Calculations on tetragonal LiYO2 [I41/amd] with r²SCAN yield a total magnetic moment of 0.00 μB per formula unit.
With GGA-PBE, we obtain for KGaS2 [I-42d] a total magnetic moment of 0.00 μB per formula unit.
With TM, we obtain for Pb2VO4 [I4/mmm] (remark: other calculations of this phase find no net moment) a total magnetic moment of 1.00 μB per formula unit.
Calculations on Cu2TiO3 [P2_1/m] with HSE yield a total magnetic moment of 0.00 μB per formula unit.
Calculations on CrAl [Pm-3m] with GGA-PBEsol yield a total magnetic moment of 0.00 μB per formula unit.
Calculations on Zn2ZrMo4N8 [P2/c] with r²SCAN yield a total magnetic moment of 0.00 μB per formula unit.
Calculations on NbOs [P4/mmm] with GGA-PBEsol yield a total magnetic moment of 0.00 μB per formula unit.
With r2SCAN+rVV10, we obtain for KAgBa3Te3 [P4/mmm] a total magnetic moment of 0.00 μB per formula unit.
With r²SCAN, we obtain for Cu13Al3 [Amm2] a total magnetic moment of 0.00 μB per formula unit.
Calculations on YRhB2O6 [P2_1/c] with r²SCAN yield a total magnetic moment of 0.00 μB per formula unit.
Calculations on ZnGa3ON3 [P1] with r2SCAN+rVV10 yield a total magnetic moment of 0.00 μB per formula unit.
With r²SCAN, we obtain for Ba3RuO7 [P4/mbm] a total magnetic moment of 0.00 μB per formula unit.
Calculations on Cr3SnS8 [R-3m] with r²SCAN yield a total magnetic moment of 6.27 μB per formula unit.
With LDA, we obtain for monoclinic HfO2 [P2_1/c] a total magnetic moment of 0.00 μB per formula unit.
With GGA-PBEsol, we obtain for Fe5Pt6Mn [Cmmm] (remark: other calculations of this phase find no net moment) a total magnetic moment of 19.98 μB per formula unit.
Calculations on Na2Ti2As2O [I4/mmm] with HSE (remark: in its own antiferromagnetic order) yield a total magnetic moment of 0.00 μB per formula unit.
With r²SCAN, we obtain for D03 Fe3Si a total magnetic moment of 6.55 μB per formula unit.
With r²SCAN, we obtain for Cr2Mn3Ga [P-3m1] a total magnetic moment of 4.68 μB per formula unit.
With r²SCAN, we obtain for Cs2PbP2 [Ibam] a total magnetic moment of 0.00 μB per formula unit.
With r²SCAN, we obtain for CrMnPAs [P3m1] (remark: another spin order may be lower) a total magnetic moment of 5.35 μB per formula unit.
Calculations on Mn7SiO12 [I41/acd] with r²SCAN yield a total magnetic moment of 29.0 μB per formula unit.
With r²SCAN, we obtain for Na2P3 [Fmmm] a total magnetic moment of 0.00 μB per formula unit.
Calculations on LiMnWCl6 [P312] with r²SCAN (remark: the magnetic order is undecided) yield a total magnetic moment of 0.00 μB per formula unit.
With r²SCAN, we obtain for Pd8AsS7 [P1] a total magnetic moment of 0.00 μB per formula unit.